First-principles data

compound; symmetry; functional; remark; volume of the unit cell (46 atoms) [Å³]; volume per atom [Å³]
Be3Mn4Si3O12S; P-43n; HSE06; not the ground state; 570.2; 12.39